DFT results

[LDA] NbSn2Se6 [C2/m]: unit cell volume = 425.7 Å³, number of atoms in the cell = 18
[r2SCAN+rVV10] monoclinic TiTeF8 [No. 4]: conventional cell volume = 283.0 Å³, number of formula units Z = 2, volume per atom = 14.15 Å³
[PBEsol] ZrMoTi2Si4 [Pm]: unit cell volume = 120.2 Å³, number of atoms in the cell = 8, volume per atom = 15.03 Å³
[r2SCAN+rVV10] monoclinic InBr3 [No. 14]: volume of the unit cell = 536.8 Å³, number of atoms in the cell = 16
[MACE-MPA-0 (machine-learned potential)] monoclinic CoFe3Ca2Si2P2 [No. 5]: unit cell volume (Z = 2) = 295.4 Å³
[LDA] orthorhombic GeF2 [No. 19]: unit cell volume = 168.8 Å³, number of formula units Z = 4, volume per atom = 14.07 Å³
[PET-OMAD-S (machine-learned potential)] tetragonal Sc2AgAsSe2 [No. 119]: volume of the unit cell (12 atoms) = 322.1 Å³
[MACE-MPA-0 (machine-learned potential)] Pb2SnCd2S5 [R3m]: cell volume (hexagonal axes, Z = 3) = 718.2 Å³
[EAM (force field)] orthorhombic Al2Ag3Ni2Cu [No. 25]: conventional cell volume (8 atoms) = 121.6 Å³
[PBEsol] hexagonal NbGaCN [No. 187]: cell volume = 83.60 Å³, number of formula units Z = 2, volume per atom = 10.45 Å³
[r2SCAN] orthorhombic YCmZr2O7 [No. 74]: conventional cell volume = 593.1 Å³, number of atoms in the cell = 44
[r2SCAN] tetragonal Au4NbZn3 [No. 123]: unit-cell volume (Z = 1) = 128.6 Å³